At the DFT (r2SCAN) level, LiH₂PO₃ (lithium dihydrogen phosphite) in Pna2₁ shows a magnetic moment of 0.00 μB/formula unit.
At the revPBE level, VNbCrN₃ in P6̄ (remark: another spin order may be lower) shows a net magnetic moment of 1.36 μB/formula unit.